Calculated properties

Formula & Space group & System & Functional & Result \\
\hline
2H-vanadium disulfide & P63/mmc & - & r²SCAN+rVV10 & ratio of bulk modulus to shear modulus 1.67; P-wave velocity V_P 4.95 km/s; transverse acoustic velocity 2.85 km/s; v_m 3.17 km/s; θ_D 362 K; minimal lattice thermal conductivity (k_min) 0.87 W/m-K \\
InAsO4 & P2/c & no spin & r²SCAN+rVV10 & volumetric mass density 6.59 g/cc; crystal binding energy relative to isolated atoms 4.46 eV/atom \\
cubic indium arsenide (110) grown on monoclinic arsenic telluride (201) & - & - & r²SCAN+rVV10 with HSE06 band edges & E_v(InAs) - E_v(As2Te3) 0.20 eV; E_c(InAs) - E_c(As2Te3) -0.18 eV \\
Fe1 Nb3 Ta2 & Cmmm & - & r2SCAN & average Bader charge of Ta 0.14 e; average Bader charge of Nb 0.16 e; average Bader charge of Fe -0.77 e \\